Q: What does r2SCAN with HSE06 band edges give for substitutional Al on the Si site (Al<sub>Si</sub>) in SiP<sub>2</sub>O<sub>7</sub> (silicon diphosphate) (space group P6<sub>3</sub>/m, No. 176) (remark: further charges may be stable)?
A: The zero-phonon energy for electron capture at a centre of charge 0 is 6.17 eV, the lattice relaxation energy for electron capture by the 0 charge state is 1.66 eV, the average phonon energy for electron capture in charge state 0 is 100 meV, the lower limit on the Huang–Rhys factor for electron capture by a center of charge 0 is 16.6, the classical energy barrier to non-radiative electron capture by the defect in charge state 0 is 3.06 eV and the peak emission energy E<sub>em</sub> for electron capture at charge 0 (if radiative) is 4.51 eV.

Task: estimate the r²SCAN result for Y<sub>3</sub>Pd<sub>3</sub>Cu (space group Imm2, No. 44).
Answer: shear modulus μ 26.9 GPa, E 73.4 GPa, Poisson's ratio ν 0.37, theoretical density 7.26 g/cm3, bulk modulus −V(∂P/∂V) 90.0 GPa and elastic anisotropy index Aᵁ 0.42